| Compound | Symmetry | Method | Energy offset between the first and second valence bands [eV] |
|---|---|---|---|
| monoclinic LiVO3 | C2/c | DFT (r2SCAN) | 0.00 |